First-principles data

compound & space group & method & volume of the conventional unit cell (Z = 2) [Å³] \\
\hline
Be1 F4 Na2 & I$\bar{4}$2m, No. 121 & SevenNet-0 (machine-learned potential) & 186.9 \\